Calculated properties

Formula	Symmetry	Method	Remark	Result
GaVO3	P6_3/mmc, #194	r2SCAN+U	has imaginary modes	min. phonon freq. (imag. as negative) -133 1/cm; highest phonon frequency ω_max 747 1/cm; highest zone-centre LO frequency 735 1/cm
MnSn2F6	C2/c, #15	r2SCAN+U+rVV10	has imaginary modes	min. phonon freq. (imag. as negative) -37 1/cm; highest phonon frequency ω_max 479 1/cm; highest zone-centre LO frequency 478 1/cm
RbH5P2O8	C2/c	r2SCAN	has imaginary modes	min. phonon freq. (imag. as negative) -415 1/cm; highest phonon frequency ω_max 3105 1/cm
K2YNb5O15	Cmmm, #65	r2SCAN	has imaginary modes	min. phonon freq. (imag. as negative) -211 1/cm; highest phonon frequency ω_max 949 1/cm; highest zone-centre LO frequency 923 1/cm